DFT results

BrCsO3(11-20) surface (R3m) (9.7-Å-thick slab) was studied in r²SCAN+D4, where its surface electron affinity equals 2.14 eV.
Hf3N8Sc3Ta (R-3m) was studied in DFT-r2SCAN, where its permittivity at 633 nm (ε1) equals 1.5 and its permittivity at 633 nm (ε2) equals 0.79.
Within DFT-r2SCAN, GaRhZr (Pnma) is found to have an electrons per atom (filled shells, Zr 4d) of 2.9, a band centre from the Fermi level (filled shells, Zr 4d) of -2.25 eV, an electrons per atom (filled shells, Rh 4d) of 8.3, a band centre from the Fermi level (filled shells, Rh 4d) of -2.89 eV, an electrons per atom (filled shells, Ga 4s) of 1.1 and a band centre from the Fermi level (filled shells, Ga 4s) of -7.11 eV.
zircon-type gadolinium vanadate was studied in r²SCAN+U, where its density equals 5.48 g/cm³ and its energy above competing phases equals -204 meV/atom. When it is measured, the density is 5.48 g/cm³ (zircon, single crystal).
SnGeO3 (Cmcm) was studied in DFT-HSE06, where its volume equals 13.2 Å³/atom.
Within DFT-HSE06, Se migration by the vacancy mechanism in Si (Fd-3m) (diamond-cubic, on Si's site, paired with a vacancy of Si, charge 0, unpaired electrons: 2) (remark: If the spin changes on the way, to 0 unpaired electrons, the barrier in r2SCAN could be as low as 2.00 eV; If the spin changes on the way, to 0 unpaired electrons, the barrier in HSE06 could be as low as 2.01 eV) is found to have a migration barrier (in all three dimensions) of 2.23 eV and a top of the highest hop in which the guest moves of 1.24 eV.
Within DFT-r2SCAN, TiP3TeO12 (R3c) is found to have a calculated band gap with spin-orbit coupling of 0.00 eV.
Br5Cs2IPa (I4mm) was studied in r²SCAN+rVV10, where its nearest neighbours (Pa–Br) equals 2.79 Å, its nearest neighbours (Pa–I) equals 3.03 Å and its nearest neighbours (Cs–Br) equals 3.94 Å.
rubidium tetrachloropalladate (P4/mmm) was studied in r²SCAN+rVV10, where its quadrupole coupling size (Cl) equals 35.1 MHz and its highest NQR line (Cl) equals 17.6 MHz.
FeO8P2W (P2_1/m) was studied in r²SCAN+U, where its field gradient Vzz (Fe) equals 10.6 ×10²¹ V/m², its field gradient's asymmetry (Fe) equals 0.08, its field gradient Vzz (W) equals 42.9 ×10²¹ V/m² and its field gradient's asymmetry (W) equals 0.73.
Within r²SCAN+rVV10, Cl8HgPb4 (C2/m) is found to have an energy of formation of -1.25 eV/atom.
ordered In0.25Al0.75N (Pmn2_1) was studied in DFT-HSE06, where its calculated band gap equals 3.98 eV.
neodymium sesquisulfide (Pnma) was studied in HSE06+D3 (remark: 4f levels left out), where its calculated band gap equals 1.39 eV. In experiments on Nd2S3 (phase not stated), the band gap is 2.65 eV.
Within SevenNet-l3i5 (machine-learned potential), AgFePt6 (P4/mmm) is found to have a lowest optical phonon at the zone centre (negative if imaginary) of 71.99 cm⁻¹.
AsGa6P2Sb3 (P3m1) (lattice parameters set to Al6P2AsSb3 values) was studied in DFT-r2SCAN, where its elastic constant C44 equals 32.43 GPa, its Poisson's ratio (Hill average) equals 0.228, its longitudinal speed of sound in a polycrystal equals 4.724 km/s, its transverse speed of sound in a polycrystal equals 2.803 km/s and its elastic Debye temperature equals 315.2 K.
Within r²SCAN's bands fitted to HSE06's (with spin-orbit coupling), Sc3InTe6 (R3) (temperature: 900, bands: hse06, carriers: holes, doping: 19) is found to have a band gap of the bands used, in HSE06 with spin-orbit coupling of 0.42 eV.